Computed values

Formula & Space group & Case & Theory & Result \\
\hline
silver difluoride & Immm & - & r2SCAN+rVV10 & net magnetic moment μ 0.00 μB/atom \\
Mg2NiCu3 & R-3m & (10-11) surface, ending in half a plane of Cu over Mg & r²SCAN & vertical relaxation of surface copper (negative towards the centre of the slab) -0.07 Å \\